Within HSE06, Na6SbOI [F-43m, cubic] is found to have a computed direct gap Eg^dir of 0.88 eV.
Within HSE06, CsCuO2 (cesium copper oxide) [Cmcm, orthorhombic] is found to have a computed direct gap Eg^dir of 3.28 eV.
Within HSEsol, Lu2O2IBr [Pmma] is found to have a computed direct gap Eg^dir of 5.09 eV, a computed fundamental gap including spin–orbit effects of 4.80 eV, a density ρ of 7.40 g/cm^3 and an E_compound − E_competing phases of 2 meV per atom.
CsNaCd2Te3 [P2221] was studied in HSE06, where its computed direct gap Eg^dir equals 1.87 eV.